Calculated properties

compound  symmetry  theory  result
Ga2Ge2SeS  R3m  r2SCAN+D4 with independent particles and HSE06's gap, at long wavelengths  long-wave birefringence by independent particles 0.082; long-wave refractive index by independent particles 2.96
K2Zn3Se4  Ibam  r2SCAN with independent particles and HSE06's gap, at long wavelengths  long-wave birefringence by independent particles 0.049; long-wave refractive index by independent particles 2.23
CdSc2O4  Pnma  an independent-particle absorption spectrum (r2SCAN, shifted to HSE06's gap)  long-wave birefringence by independent particles 0.106; spread of the onset of absorption between polarisations 0.33 eV; long-wave refractive index by independent particles 2.07; electronic permittivity by independent particles 4.30; birefringence at 589 nm, if that lies below the direct gap 0.113; refractive index at 589 nm, if that lies below the direct gap 2.12
Cu2ZnSiTe3S  Cm  r2SCAN with independent particles and HSE06's gap, at long wavelengths  long-wave birefringence by independent particles 0.156; long-wave refractive index by independent particles 2.96
HgIn4P4S  Cm  r2SCAN+rVV10 with independent particles and HSE06's gap, at long wavelengths  long-wave birefringence by independent particles 0.099; long-wave refractive index by independent particles 2.98